The 193Ir Mössbauer spectrum of Hf$_6$NbIr$_5$ (No. 65) was studied in r2SCAN, where its average Mössbauer isomer shift (IS) referenced to iridium metal equals 1.31 mm/s.